Mg5Hg3 (space group P63/mcm) / r2SCAN, from the optical spectrum / ħω_p (Drude): 5.35 eV